According to DFT (r2SCAN), orthorhombic Mg(OH)F (magnesium hydroxide fluoride) in P212121, orthorhombic has a NN O–H separation of 0.97 Å, a NN H–F separation of 1.82 Å and a NN Mg–O separation of 2.04 Å. According to DFT (r2SCAN), monoclinic Ag4Au2Sn in C2/m, monoclinic has a principal EFG component Vzz at the Ag site of -4.26 ×10²¹ V/m², an EFG asymmetry parameter η at the Ag site of 0.48, a principal EFG component Vzz at the Sn site of 11.0 ×10²¹ V/m² and an EFG asymmetry parameter η at the Sn site of 0.12.